linear response in r²SCAN gives Li2PdH3 (space group C2/m) (spin-orbit: if heavy) an electron-phonon coupling λ of 0.29.
PET-OMat-S (machine-learned potential) gives the (100) surface of V4Rh5 (space group I4/mmm) (8.0 Å film) a surface energy of 2.4 J/m2.
r2SCAN predicts that delafossite AgRhO2 has a highest phonon frequency of 642 cm-1, a highest longitudinal phonon frequency at gamma of 642 cm-1, a mean phonon frequency of 347 cm-1, a Debye temperature of the mean phonon frequency of 665 K, a widest phonon gap of 72 cm-1 and a zero point energy of 64.5 meV/atom.
r2SCAN gives Ta4VMo (space group P4/mmm) a log moment slope with log volume of 4.06 and a hydrostatic bulk modulus of 198 GPa.
r2SCAN gives B2 LiMg (space group Pm-3m) a mean Bader charge (Li) of 0.83 e and a mean Bader charge (Mg) of -0.83 e.
r²SCAN with spin–orbit coupling gives hole-type charge carriers in vacancy-ordered double perovskite cesium hexachloroplatinate (remark: The holes are so heavy that they may hop rather than move in bands, which the calculation assumes) a Seebeck coefficient at 900 K (doping 1e+18 per cm³) of 780 μV/K, a Seebeck coefficient at 900 K (doping 1e+19 per cm³) of 582 μV/K, a Seebeck coefficient at 900 K (doping 1e+20 per cm³) of 382 μV/K and a Seebeck coefficient at 900 K (doping 1e+21 per cm³) of 178 μV/K.
r2SCAN predicts that Mg3In2Sn3 (space group Immm) has a states at Fermi level with spin-orbit coupling of 0.38 per eV per atom.
r2SCAN gives ScAsO3 (space group C2/c) an energy above hull of 34 meV/atom, a cohesive energy of 5.61 eV/atom and a density of 4.08 g/cm³.
r²SCAN with spin–orbit coupling predicts that FrRbSnO3 (space group C2/c) has a valence spin splitting of 0.00 meV, a valence spin splitting coefficient α of 0.00 eV Å, a conduction spin splitting of 0.00 meV and a conduction spin splitting coefficient α of 0.00 eV Å.
r2SCAN gives the (001) surface of ordoñezite (zinc antimonate) a surface ionization energy of 7.3 eV.
r²SCAN+U gives Fe11O12(010) surface (space group P-1) (top layer Fe4O3, then O, from the bulk band edges) a surface electron affinity of 2.3 eV.
r2SCAN predicts that Pt2CuAl (space group P4/mmm) has a resistivity at 300 K of 11 μΩ cm.